DFT results

SrRh2Al3 [Cmcm] was studied in r2SCAN meta-GGA, where its unscreened intraband plasma energy equals 3.49 eV, its lowest unscreened intraband plasma energy over electric-field directions equals 3.12 eV, its energy of the lowest plasmon mode equals 14.19 eV, its Q_LSP (−ε′/ε″) at 633 nm equals 0.62, its fraction of incident sunlight absorbed by an opaque specimen equals 41 % and its VLT (10 nm film) equals 41 %.

Sr2Pt4AgSn3 [P-4m2] was studied in r2SCAN meta-GGA, where its unscreened intraband plasma energy equals 4.68 eV, its lowest unscreened intraband plasma energy over electric-field directions equals 3.75 eV, its energy of the lowest plasmon mode equals 11.87 eV, its Q_LSP (−ε′/ε″) at 633 nm equals 0.53, its fraction of incident sunlight absorbed by an opaque specimen equals 37 % and its VLT (10 nm film) equals 39 %.

Within r2SCAN meta-GGA, BaInLi [I4/mmm, No. 139] is found to have an unscreened intraband plasma energy of 2.14 eV, a lowest unscreened intraband plasma energy over electric-field directions of 0.74 eV, an energy of the lowest plasmon mode of 9.24 eV, a Q_LSP (−ε′/ε″) at 633 nm of 0.31, a fraction of incident sunlight absorbed by an opaque specimen of 49 % and a VLT (10 nm film) of 35 %.

Within r2SCAN meta-GGA, LaRhSbO [P4/nmm] is found to have an unscreened intraband plasma energy of 3.03 eV, a lowest unscreened intraband plasma energy over electric-field directions of 0.38 eV, an energy of the lowest plasmon mode of 3.84 eV, an energy width of the transparent range above the plasmon of 0.00 eV, a fraction of incident sunlight absorbed by an opaque specimen of 60 % and a VLT (10 nm film) of 36 %.

Within r2SCAN+rVV10, Th3P4-type Nd3Te4 is found to have an unscreened intraband plasma energy of 2.43 eV, an energy of the lowest plasmon mode of 15.43 eV, a fraction of incident sunlight absorbed by an opaque specimen of 66 %, a VLT (10 nm film) of 45 % and an interband ε_2 averaged over 800–2500 nm of 5.6.

Mg2Pd2Zn [Immm] was studied in r2SCAN meta-GGA, where its unscreened intraband plasma energy equals 6.83 eV, its lowest unscreened intraband plasma energy over electric-field directions equals 5.37 eV, its energy of the lowest plasmon mode equals 8.73 eV, its Q_LSP (−ε′/ε″) at 633 nm equals 0.73, its fraction of incident sunlight absorbed by an opaque specimen equals 29 % and its VLT (10 nm film) equals 39 %.

CuGe2Ti2 [C2/m, No. 12] was studied in r2SCAN meta-GGA, where its unscreened intraband plasma energy equals 2.89 eV, its lowest unscreened intraband plasma energy over electric-field directions equals 2.55 eV, its energy of the lowest plasmon mode equals 17.55 eV, its fraction of incident sunlight absorbed by an opaque specimen equals 47 %, its VLT (10 nm film) equals 26 % and its hyperbolic spectral bandwidth Δ(ħω) equals 0.00 eV.

Within r2SCAN meta-GGA, CuYZn11 [C2/m, No. 12] is found to have an unscreened intraband plasma energy of 5.80 eV, a lowest unscreened intraband plasma energy over electric-field directions of 5.15 eV, an energy of the lowest plasmon mode of 12.39 eV, a Q_LSP (−ε′/ε″) at 633 nm of 0.16, a fraction of incident sunlight absorbed by an opaque specimen of 31 % and a VLT (10 nm film) of 16 %.

Within r2SCAN meta-GGA, Co2EuSi2 [I4/mmm, No. 139] is found to have an unscreened intraband plasma energy of 3.53 eV, a lowest unscreened intraband plasma energy over electric-field directions of 3.04 eV, an energy of the lowest plasmon mode of 16.27 eV, a fraction of incident sunlight absorbed by an opaque specimen of 48 %, a VLT (10 nm film) of 37 % and a hyperbolic spectral bandwidth Δ(ħω) of 0.00 eV.

Ba2Pd4Sn3Sr [P-4m2, No. 115] was studied in r2SCAN meta-GGA, where its unscreened intraband plasma energy equals 2.92 eV, its lowest unscreened intraband plasma energy over electric-field directions equals 1.83 eV, its energy of the lowest plasmon mode equals 11.16 eV, its Q_LSP (−ε′/ε″) at 633 nm equals 0.43, its fraction of incident sunlight absorbed by an opaque specimen equals 47 % and its VLT (10 nm film) equals 48 %.

Within r2SCAN meta-GGA, TiAl3-type Ga3Hf is found to have an unscreened intraband plasma energy of 5.55 eV, a lowest unscreened intraband plasma energy over electric-field directions of 5.18 eV, an energy of the lowest plasmon mode of 14.88 eV, a fraction of incident sunlight absorbed by an opaque specimen of 43 %, a VLT (10 nm film) of 12 % and a hyperbolic spectral bandwidth Δ(ħω) of 0.00 eV.

Within r2SCAN meta-GGA, Au5HfPd6 [Cmmm, No. 65] is found to have an unscreened intraband plasma energy of 4.82 eV, a lowest unscreened intraband plasma energy over electric-field directions of 4.69 eV, a Q_LSP (−ε′/ε″) at 633 nm of 0.07, a fraction of incident sunlight absorbed by an opaque specimen of 39 %, a VLT (10 nm film) of 21 % and a hyperbolic spectral bandwidth Δ(ħω) of 0.00 eV.